First-principles data

| formula | space group | case | functional | remark | VBM depth below vacuum [eV] |
|---|---|---|---|---|---|
| AgNi(CO3)2(11-1) slab | C2/c | O-terminated, with O and Ag beneath, from the bulk band edges | r2SCAN+U | - | 6.8 |
| NbV3O10(102) slab | P-4m2 | terminated by 2 O (out of VO3), with V, O (out of VO), NbO (out of NbO3) and 2 O beneath, from the bulk band edges | HSE06 | - | 8.0 |
| Co2Mn3O8(100) slab | Pmn2_1 | terminated by Mn (out of MnO), with O (out of MnO) and O beneath, from the bulk band edges | HSE06 | - | 6.1 |
| CsHfReN4(0001) slab | R-3m | - | r2SCAN | - | 3.5 |
| K2HgTe2(010) slab | C2/m | 14.1 Å film | r2SCAN+D3(BJ)-ATM | - | 4.9 |
| HfP2O7(100) slab | Pa-3 | O-terminated, with P beneath, from the bulk band edges | r2SCAN | - | 10.0 |
| MgCd2O3(010) slab | Cc | 10.4 Å film | HSE06 | - | 6.4 |
| Mg6Se5S(111) slab | C2/m | Mg2Se2-terminated, with Mg2SeS beneath, from the bulk band edges | HSE06 | - | 5.7 |
| SrAs2O6 | P63/mcm | (10-11) surface, 5.9 Å film | HSE03 | - | 8.1 |
| Hg3ZnS4 | Cm | (010) surface, 6.1 Å film | r2SCAN | - | 5.9 |
| LiInP2O7 | P21 | (100) surface, ending in O over O, from the bulk band edges | r2SCAN | - | 7.9 |
| NaPr2OsO6 | P21/c | (001) surface, ending in half a plane of Pr over O, from the bulk band edges | r2SCAN | 4f levels left out | 2.8 |
| LaAlWO6(10-12) slab | P-31c | - | r2SCAN | - | 6.7 |
| CdZn4Se4Te(11-20) slab | R3m | 4.1 Å film | PBEsol | - | 5.7 |
| Sr2AlGeAs(100) slab | P2_1/m | 14.6 Å film | optB86b-vdW | - | 3.2 |
| Mg5SeS4(110) slab | I4/mmm | Mg5SeS4-terminated, with Mg5SeS4 beneath, from the bulk band edges | HSE06 | - | 5.8 |
| Cs3SbO3 | P213 | (110) surface, ending in O over CsO2, from the bulk band edges | r2SCAN+rVV10 | - | 4.1 |
| GdMoO4(101) slab | I4_1/amd | Gd-terminated, with 2 O beneath, from the bulk band edges | HSE06 | - | 3.2 |
| ZrPt2S2Se4 | Cm | 2D slab, 1 layer | rVV10 | doubtful | 5.8 |
| Zn2FeAl3O8(01-12) slab | R-3m | terminated by half a layer of Al2O4, with Zn beneath, from the bulk band edges | r2SCAN+U | - | 6.7 |
| C18H12CuKN2O2(011) slab | P-1 | terminated by H (out of COH), with H (out of CH2), C (out of CuC2NH), CH (out of C4H), C (out of CH2), N, 2 H (out of CH2), 3 C (out of C4H), CuCNH (out of CuC2NH), CH (out of CH2), C, 2 C, CO (out of COH) and C2H beneath, from the bulk band edges | HSE06 | - | 4.3 |
| Cu2BeSnSe4 | I-4 | (103) surface, ending in Se over Be, from the bulk band edges | r2SCAN | - | 5.5 |
| CaNiH3BP2O10(11-1) slab | C2/c | terminated by O (out of HO), with O beneath, from the bulk band edges | HSE06 | - | 8.0 |
| Al4C2SeS | I-4 | (102) surface, ending in Al over Al2C2SeS, from the bulk band edges | HSE06 | - | 6.2 |